Formula & Symmetry & Functional & Result \\
\hline
Zr2InScN4 & Cmmm & rMS-RPBEl & unit cell volume (16 atoms) 195.4 Å³ \\
MoZrHf2N4 & P4mm & MACE-MPA-0 (machine-learned potential) & unit cell volume 92.31 Å³; number of formula units Z 1 \\
Ba2Rh3Bi5 & Ibam & r²SCAN+rVV10 & unit cell volume 1068 Å³; number of atoms in the cell 40 \\
SrGa2Al & Pnma & PBEsol & unit cell volume (Z = 4) 356.8 Å³ \\
Zn3BeSe4 & Pm & PBEsol & unit cell volume 167.2 Å³; number of formula units Z 1 \\
HfZrPt12In2 & I4/mmm & PBEsol & unit cell volume 508.7 Å³; number of atoms in the cell 32 \\
Mn2Cr2NiGe4 & Cmce & PBE & unit cell volume (36 atoms) 515.9 Å³ \\
ZnMnLa2N & P4/mmm & PBEsol & unit cell volume (5 atoms) 100.0 Å³ \\
γ-Nb4N3 & - & r²SCAN & unit cell volume (Z = 2) 166.5 Å³ \\
Ta2ZnC & R-3m & LDA & unit cell volume (hexagonal axes) 163.4 Å³; number of atoms in the cell 12; volume per atom 13.62 Å³ \\
AuHfN & I4/mmm & r²SCAN & unit cell volume 192.7 Å³; number of atoms in the cell 12 \\
InBNP & R3m & LDA & unit cell volume (hexagonal axes, 12 atoms) 160.3 Å³ \\
FeB4 & Immm & AM05 & unit cell volume (Z = 2) 71.12 Å³ \\
B2NSb & R3m & HSE06 & unit cell volume (hexagonal axes) 285.7 Å³; number of atoms in the cell 24 \\
Cu4SrBaSe4 & Pmn21 & r²SCAN+rVV10 & unit cell volume 413.8 Å³; number of atoms in the cell 20; volume per atom 20.69 Å³ \\
TcAl2 & I4/mmm & r²SCAN & unit cell volume (Z = 2) 85.86 Å³ \\